Calculated properties

r2SCAN gives YAg2ScO4 (P-3m1) a silver electric field gradient (Vzz) of -20.0 ×10²¹ V/m², a quadrupole asymmetry parameter for silver of 0.00, an yttrium electric field gradient (Vzz) of 7.41 ×10²¹ V/m², a quadrupole asymmetry parameter for yttrium of 0.00, a scandium electric field gradient (Vzz) of 5.19 ×10²¹ V/m² and a quadrupole asymmetry parameter for scandium of 0.00.
r2SCAN+U+rVV10 gives NaMn3Br8 (C2/m) a sodium electric field gradient (Vzz) of 0.17 ×10²¹ V/m², a quadrupole asymmetry parameter for sodium of 0.99, a modulus of the sodium nuclear quadrupole coupling e²Qq/h of 0.423 MHz and a highest-frequency Na NQR line of 0.244 MHz.
r2SCAN predicts that Pt12ZnSn3 (P4/mmm) has a zinc electric field gradient (Vzz) of -0.08 ×10²¹ V/m², a quadrupole asymmetry parameter for zinc of 0.00, a modulus of the zinc nuclear quadrupole coupling e²Qq/h of 0.245 MHz and a highest-frequency Zn NQR line of 0.074 MHz.
r2SCAN+rVV10 gives TaWSe4 (P-6m2) a tantalum electric field gradient (Vzz) of -17.1 ×10²¹ V/m², a quadrupole asymmetry parameter for tantalum of 0.00, a modulus of the tantalum nuclear quadrupole coupling e²Qq/h of 1310 MHz, a highest-frequency Ta NQR line of 281 MHz, a tungsten electric field gradient (Vzz) of -19.2 ×10²¹ V/m² and a quadrupole asymmetry parameter for tungsten of 0.00.
r2SCAN+U+rVV10 predicts that K2LiMoCl6 (R-3m) has a lithium electric field gradient (Vzz) of 0.026 ×10²¹ V/m², a quadrupole asymmetry parameter for lithium of 0.00, a modulus of the lithium nuclear quadrupole coupling e²Qq/h of 0.026 MHz and a highest-frequency Li NQR line of 0.013 MHz.
r2SCAN gives Ba3Sc(CO3)F7 (Cmcm) a scandium electric field gradient (Vzz) of 1.75 ×10²¹ V/m², a quadrupole asymmetry parameter for scandium of 0.32, a modulus of the scandium nuclear quadrupole coupling e²Qq/h of 9.32 MHz, a highest-frequency Sc NQR line of 1.98 MHz, a carbon electric field gradient (Vzz) of 3.05 ×10²¹ V/m² and a quadrupole asymmetry parameter for carbon of 0.15.
r2SCAN predicts that Sc4Ge2C (I4/mmm) has a germanium electric field gradient (Vzz) of -5.45 ×10²¹ V/m², a quadrupole asymmetry parameter for germanium of 0.00, a modulus of the germanium nuclear quadrupole coupling e²Qq/h of 25.8 MHz, a highest-frequency Ge NQR line of 4.31 MHz, a carbon electric field gradient (Vzz) of 1.09 ×10²¹ V/m² and a quadrupole asymmetry parameter for carbon of 0.00.
r2SCAN+rVV10 predicts that K2AgNbTe4 (Fddd) has a niobium electric field gradient (Vzz) of -1.96 ×10²¹ V/m², a quadrupole asymmetry parameter for niobium of 0.45, a modulus of the niobium nuclear quadrupole coupling e²Qq/h of 15.1 MHz, a highest-frequency Nb NQR line of 2.48 MHz, a tellurium electric field gradient (Vzz) of 13.8 ×10²¹ V/m² and a quadrupole asymmetry parameter for tellurium of 0.41.